Calculated properties

Compound  Symmetry  Theory  Result
GaPtEu  Pnma, orthorhombic  DFT (r2SCAN)  convex hull distance ΔE_hull 0.0 meV/atom; cohesion energy 4.57 eV atom⁻¹; total density of states (TDOS) at E_F 0.98 per eV per atom; bare Sommerfeld coefficient 6.96 mJ/(mol K²); calculated density 11.12 g cm⁻³; DFT+SOC formation energy -0.991 eV atom⁻¹
Ti2Y2LiO5S2  Immm, orthorhombic  DFT (r2SCAN)  phonon entropy S_ph(50 K) 11 J/(mol K); phonon entropy S_ph(100 K) 54 J/(mol K); phonon entropy S_ph(200 K) 158 J/(mol K); phonon entropy S_ph(298 K) 247 J/(mol K); phonon entropy S_ph(600 K) 434 J/(mol K); phonon entropy S_ph(1000 K) 582 J/(mol K)
V3Na8KO3S9  Cmc2_1, orthorhombic  r2SCAN, harmonic, at constant volume  lattice specific heat at 298 K in the harmonic approximation (r2SCAN) 526 J/(mol K)
Zr4AuZn3  Pmm2  DFT (r2SCAN)  convex hull distance ΔE_hull 51 meV/atom; cohesion energy 4.17 eV atom⁻¹; total density of states (TDOS) at E_F 0.83 per eV per atom; bare Sommerfeld coefficient 15.60 mJ/(mol K²); calculated density 8.20 g cm⁻³; DFT+SOC formation energy -0.356 eV atom⁻¹
TiSn2Se6  P-31m, trigonal  PBEsol+DMFT  Sommerfeld coefficient γ 5.841 mJ/(mol K²)
Al5Si  P-62m, hexagonal  DFT (r2SCAN)  convex hull distance ΔE_hull 131 meV/atom; cohesion energy 3.64 eV atom⁻¹; total density of states (TDOS) at E_F 0.39 per eV per atom; bare Sommerfeld coefficient 5.52 mJ/(mol K²); calculated density 2.89 g cm⁻³
Au2Pt5Hf  I4/mmm, tetragonal  DFT (r2SCAN)  convex hull distance ΔE_hull 37 meV/atom; cohesion energy 5.76 eV atom⁻¹; total density of states (TDOS) at E_F 0.58 per eV per atom; bare Sommerfeld coefficient 10.88 mJ/(mol K²); calculated density 19.71 g cm⁻³; DFT+SOC formation energy -0.542 eV atom⁻¹
Ca5Bi3  P63/mcm  r2SCAN+rVV10  convex hull distance ΔE_hull 11 meV/atom; cohesion energy 3.38 eV atom⁻¹; total density of states (TDOS) at E_F 0.10 per eV per atom; bare Sommerfeld coefficient 1.92 mJ/(mol K²); calculated density 5.36 g cm⁻³; DFT+SOC formation energy -1.013 eV atom⁻¹